Calculations on AgB₂AsO₆ (space group C2/c, #15) with r2SCAN+rVV10 yield a field gradient Vzz (Ag) of -9.92 ×10²¹ V/m², a field gradient's asymmetry (Ag) of 0.90, a field gradient Vzz (B) of 2.59 ×10²¹ V/m², a field gradient's asymmetry (B) of 0.04, a quadrupole coupling size (B) of 2.54 MHz and a highest NQR line (B) of 1.27 MHz.